delafossite AgScO2 by the Wannier-Mott model (on r²SCAN's masses and permittivity) -> exciton binding energy Eb (Wannier–Mott model) 0.168 eV, Wannier exciton Bohr radius aX 7.9 angstrom
Sr2CaCl6 (space group P-62m) by the Wannier-Mott model (on r²SCAN's masses and permittivity) -> exciton binding energy Eb (Wannier–Mott model) 0.535 eV, Wannier exciton Bohr radius aX 4.2 angstrom